First-principles data

Task: estimate the r2SCAN+rVV10 result for rhombohedral CsTlZn₂Cl₈ (R-3, No. 148).
Answer: Cs 5p orbital occupancy per atom 6.0, cesium 5p band centre (filled states only, valence band top at zero) -6.01 eV, Tl 6s orbital occupancy per atom 1.0, thallium 6s band centre (filled states only, valence band top at zero) -6.63 eV, Tl 6p orbital occupancy per atom 1.3 and Zn 3d orbital occupancy per atom 10

When BeTe (zinc blende, F-43m) is measured, the band gap is 2.8 eV (300 K, indirect, optical reflection).
Q: What does r²SCAN give for NiAs-type beryllium telluride?
A: The calculated fundamental gap including spin–orbit effects is 0.00 eV.

Task: estimate the r2SCAN+rVV10 result for orthorhombic Y₄CuTe₃ (Cmmm, No. 65).
Answer: absorptive part of the interband relative permittivity at 0.5 eV 35, absorptive part of the interband relative permittivity at 0.75 eV 29, absorptive part of the interband relative permittivity at 1 eV 20, absorptive part of the interband relative permittivity at 1.25 eV 12, absorptive part of the interband relative permittivity at 1.5 eV 8.3 and absorptive part of the interband relative permittivity at 2 eV 5.6

Q: What does r2SCAN+rVV10 give for CaAl6(SO4)4(OH)12 (R-3m) (remark: without LO-TO splitting)?
A: The maximum zone-center phonon frequency (no LO-TO splitting) is 3655 1/cm.

Task: estimate the r²SCAN result for trigonal Ti₄Co₂Pt₃ (P-3m1, No. 164).
Answer: TC 98 K, mean-field ordering temperature 114 K, Curie–Weiss temperature 114 K and magnon bandwidth W 53 meV

Q: What does r²SCAN give for hexagonal SrAl₂O₄ (strontium aluminate) (P6₃, No. 173) (at 600 K)?
A: The cubic force at classical thermal amplitudes (% of harmonic) is 21, the percentage contribution of four-phonon processes to the scattering of heat-carrying phonons is 23 and the percentage of lattice thermal conductivity from wave-like tunnelling is 73.

Q: What does r²SCAN give for Sr2ZnReO6 (I4/m) (at 300 K)?
A: The κph is 2.0 W m⁻¹ K⁻¹, the isotopically pure lattice thermal conductivity is 2.0 W m⁻¹ K⁻¹, the κ_lat (grain size 100 nm) is 1.9 W m⁻¹ K⁻¹, the lattice thermal diffusivity αL is 0.72 mm²/s, the isochoric heat capacity per unit volume is 2.78 MJ/(m³ K) and the heat-capacity-weighted anharmonic linewidth (% of frequency) is 6.1.

Q: What does r²SCAN give for cubic CdCo₃S₄ (P-43m, No. 215)?
A: The bulk modulus B is 70 GPa.

Task: estimate the r²SCAN result for orthorhombic SrGa₂Sn (Pnma, No. 62).
Answer: volume-normalized absorption cross section of a small nanosphere in water (400–700 nm) 13 μm²/μm³ and volume-normalized absorption cross section of a small nanosphere in water (700–1350 nm) 3.3 μm²/μm³

Q: What does HSE give for monoclinic Ca₂ScNbO₆ (C2/m, No. 12)?
A: The calculated smallest direct gap is 4.73 eV and the calculated fundamental gap including spin–orbit effects is 4.68 eV.

Q: What does vdW-DF2 give for InB2N2P (I-4m2)?
A: The average volume per atom is 11.5 A^3/atom.

Q: What does WC give for monoclinic Ba₂La₂Ag₂SeS₅ (Cm, No. 8) (on the lattice of Sr2La2Ag2SeS5)?
A: The calculated VBM–CBM gap is 0.91 eV.

Task: estimate the r²SCAN result for rhombohedral Hf₁₄Zr₂C₉ (R-3m, No. 166).
Answer: plasma frequency along the a axis 2.39 eV, plasma frequency ωp along b 2.39 eV, ħω_p,c 1.43 eV and ωp,mid/ωp,min 1.7

Task: estimate the r²SCAN result for the tetragonal Sc₅MnCu₄ (110) surface (P4/mmm, No. 123) (9.0 Å film).
Answer: DOS within ~0.2 eV of EF 0.904 states/eV per atom, spin polarization ratio near the Fermi energy -8.43 % and highest spin moment of any atom 3.884 Bohr magnetons

Q: What does DFT-LDA give for tetragonal Bi₂RuFeO₆ (P4/mmm, No. 123) (at 20 GPa)?
A: The net magnetization is 0.44 μB/atom.

Q: What does r²SCAN give for Mn2FeGaN (C2/m)?
A: The d ln M/d ln V is 0.92 and the modulus of hydrostatic compression is 127 GPa.